{"formula": "TiMoRuPt", "sg": "Ama2, #40", "xc": "SevenNet-0 (machine-learned potential)", "conventional cell volume (16 atoms) [Å³]": 245.7, "volume per atom [Å³]": 15.36}
{"formula": "PtSbTe", "sg": "P2_13, #198", "xc": "r²SCAN+rVV10", "conventional cell volume (Z = 4) [Å³]": 283.9}
{"formula": "PbZrO3", "sg": "R-3", "xc": "optB88-vdW", "remark": "doubtful: it relaxed to a cell whose proportions differ from the given one's by over 8%", "conventional cell volume (hexagonal axes, 30 atoms) [Å³]": 480.4}
{"formula": "Ca2OSe", "sg": "Pnma, #62", "xc": "r2SCAN", "conventional cell volume (Z = 4) [Å³]": 319.2}
{"formula": "CsLiZrF6", "sg": "P312, #149", "xc": "PBEsol", "conventional cell volume [Å³]": 166.5, "number of formula units Z": 1}
{"formula": "Mo6PtGa", "sg": "Pm-3, #200", "xc": "r2SCAN", "conventional cell volume [Å³]": 122.3, "number of formula units Z": 1}
{"formula": "Li3Ta6W2Ir8Al5Sn3", "sg": "R3m", "xc": "r2SCAN", "conventional cell volume (hexagonal axes, Z = 3) [Å³]": 1365}
{"formula": "Co2NiPd", "sg": "Pmm2, #25", "xc": "TPSS", "conventional cell volume (Z = 1) [Å³]": 47.17}
{"formula": "PbSi4C3Ge2", "sg": "P3m1, #156", "xc": "rev-vdW-DF2", "conventional cell volume (10 atoms) [Å³]": 153.5}
{"formula": "CuZn2InS4", "sg": "I-4, #82", "xc": "HSE06", "conventional cell volume (16 atoms) [Å³]": 331.5}
{"formula": "SnGeSe4", "sg": "I-4, #82", "xc": "MS2", "conventional cell volume [Å³]": 363.7, "number of formula units Z": 2}
{"formula": "germanium diselenide", "sg": "I-42d, #122", "xc": "MACE-MPA-0+D3(BJ) (machine-learned potential)", "conventional cell volume [Å³]": 317.0, "number of atoms in the cell": 12, "volume per atom [Å³]": 26.41}
{"formula": "ZrFeCo", "sg": "Imma, #74", "xc": "r2SCAN", "conventional cell volume (Z = 4) [Å³]": 173.4}
{"formula": "hcp silver", "xc": "EAM (force field)", "conventional cell volume [Å³]": 34.20, "number of atoms in the cell": 2, "volume per atom [Å³]": 17.10}
{"formula": "indium monosulfide", "sg": "P6_3/mmc, #194", "xc": "PBEsol", "conventional cell volume [Å³]": 86.97, "number of atoms in the cell": 4}
{"formula": "MoNbV4", "sg": "F-43m, #216", "xc": "r2SCAN", "conventional cell volume [Å³]": 350.8, "number of atoms in the cell": 24}
{"formula": "rocksalt sodium bromide", "xc": "PBE", "conventional cell volume [Å³]": 220.6, "number of atoms in the cell": 8}
{"formula": "Nd2Ni2Al", "sg": "Immm", "xc": "r2SCAN", "conventional cell volume [Å³]": 200.1, "number of atoms in the cell": 10}
{"formula": "RbTlLiMnH6", "sg": "P3m1", "xc": "rev-vdW-DF2", "conventional cell volume [Å³]": 135.5, "number of formula units Z": 1}
{"formula": "Sn4S2TeSe", "sg": "Pm, #6", "xc": "LDA", "conventional cell volume [Å³]": 202.9, "number of formula units Z": 1}
{"formula": "CuPaBO5", "sg": "C2/c", "xc": "r2SCAN", "conventional cell volume (32 atoms) [Å³]": 347.8}
{"formula": "Zr6WSb2", "sg": "P-62m, #189", "xc": "r2SCAN", "conventional cell volume (Z = 1) [Å³]": 199.4}
{"formula": "La4PdPTe2", "sg": "P2/m", "xc": "r²SCAN+rVV10", "conventional cell volume [Å³]": 245.7, "number of formula units Z": 1}
{"formula": "ScSbSe3", "sg": "R3m", "xc": "r²SCAN+rVV10", "conventional cell volume (hexagonal axes, 15 atoms) [Å³]": 383.4}
{"formula": "BaSr3Ag4Se6", "sg": "Cm, #8", "xc": "N12", "conventional cell volume [Å³]": 722.5, "number of formula units Z": 2}
{"formula": "Hf6Ga2B", "sg": "P4/mmm, #123", "xc": "PBEsol", "conventional cell volume [Å³]": 169.6, "number of atoms in the cell": 9}
{"formula": "AgCuIn2Te2S2", "sg": "C2", "xc": "r²SCAN+rVV10", "conventional cell volume (16 atoms) [Å³]": 427.7, "volume per atom [Å³]": 26.73}
{"formula": "Li2TlAsI6", "sg": "R-3, #148", "xc": "r2SCAN", "conventional cell volume (hexagonal axes, 30 atoms) [Å³]": 1141}
{"formula": "lithium zinc phosphide", "sg": "Cmc2_1, #36", "xc": "r²SCAN+D3(BJ)-ATM", "conventional cell volume (Z = 4) [Å³]": 176.6, "volume per atom [Å³]": 14.71}
{"formula": "Ti2Ru", "sg": "P-3m1, #164", "xc": "SCAN", "conventional cell volume (Z = 2) [Å³]": 90.77}
{"formula": "Sn2Si3", "sg": "R-3m, #166", "xc": "r2SCAN", "conventional cell volume (hexagonal axes) [Å³]": 767.1, "number of formula units Z": 6}
{"formula": "Ga2BP3O12", "sg": "P6_3/m, #176", "xc": "r²SCANh", "conventional cell volume (36 atoms) [Å³]": 398.9}